According to r2SCAN, tetragonal HfZrMoPd (P4mm) has a lightness in the CIE L*a*b* color space of 79, a color coordinate a* of -1, a CIELAB b* of 2 and a C* (CIELAB color) of 3.

At the r2SCAN+rVV10 level, monoclinic Na3Pm2HoSe6 (C2/m) shows an electron effective mass me* along the a direction of 0.44 m_0, an electron effective mass along the b axis of 0.45 m_0 and an effective electron mass along c* of 0.64 m_0.

According to HSE06, a Li substitutional on Be adjacent to a Li substitutional on Be in bromellite (BeO) has a binding energy Eb (positive means attraction) for EF = Ev + Eg/2 of -0.82 eV and a binding energy Eb (positive means attraction) for n-type limit, EF = Ec of -0.82 eV.

At the r2SCAN level, tetragonal Na2Zn2O3 (P4_32_12) shows an average Na Bader charge of 0.86 e, an average Zn Bader charge of 1.21 e and an average O Bader charge of -1.38 e.

At the r2SCAN level, hexagonal ordered Cd0.5Zn0.5Se (P6_3mc) shows a lowest q = 0 optical phonon frequency ν_opt (minus sign if imaginary) of 30.52 cm-1, a direction-averaged lattice contribution to the thermal conductivity at room temperature of 5.412 W m⁻¹ K⁻¹, a lattice thermal conductivity perpendicular to the c axis at room temperature of 5.709 W m⁻¹ K⁻¹ and an average κL at room temperature (isotopically pure) of 5.547 W m⁻¹ K⁻¹.

At the r2SCAN level, SrAgIn11 (C2/m) shows a plasma energy ħω_p of 4.88 eV, a vF,rms of 8.17 ×10⁵ m/s, a product of electrical resistivity ρ and carrier mean free path λ of 18.2 ×10⁻¹⁶ Ω m², a minimum plasma energy ħω_p of 4.65 eV, a ħω_p (max) of 5.19 eV and a figure of merit ρλ along the optimal transport axis of 16.3 ×10⁻¹⁶ Ω m².

At the PBEsol level, Rh2MnIn (P4/mmm) (spins parallel) shows a calculated electronic band gap of 0.00 eV.

At the r2SCAN level, tetragonal Ta2VIr (P4_2/mmc) shows an average interband contribution to Im(ε) in the 800–2500 nm range of 56.

At the r2SCAN+rVV10 level, rhombohedral Tl2BaBe2F8 (R-3m) shows an in-plane (ab) electron effective mass of 0.67 m_0.

According to HSE12s, Ti5Ta (P-62m) (-1.2% uniaxial strain along [0001]) has a N(E) within ~0.2 eV of EF of 0.957 states/eV per atom, an energy relative to the unstrained structure of 1.702 meV/atom and a σ (uniaxial, tension positive) of -2.788 GPa.

At the r2SCAN+rVV10 level, the 237Np Mössbauer spectrum of rhombohedral K4Np3S8 (R-3m) shows an isomer shift at Np nuclei (NpAl2 standard) of -2 mm/s.

According to r2SCAN, Cu2MgAsSe4 (I-42m) has a real part of the relative permittivity at 633 nm of 10 and an imaginary part of the dielectric function at 633 nm of 5.3.

At the r2SCAN level, tetragonal BaSrMg2Si2 (P4mm) shows a K0 of 40 GPa.

According to r2SCAN, orthorhombic MnPdAs2 (Pmn2_1) has a maximum ρλ over the transport axes of 14.3 ×10⁻¹⁶ Ω m² and a degree of spin polarization of the current of 39 %.

At the optB86b-vdW level, hexagonal CrMo3C2N2 (P-6m2) shows a spectral reflectance at 589 nm of 61.21 %, a refractive index at a wavelength of 589 nm of 3.665, an absorption index k at 589 nm of 4.004, a refractive index at a wavelength of 193 nm of 2.276 and an absorption index k at 193 nm of 2.518.

At the HSE06 level, the (100) surface plane of orthorhombic ZnSiO3 (Ibam) (terminated by O over Si and 2 O, from the bulk band edges) shows a valence band maximum below the vacuum level of 9.39 eV.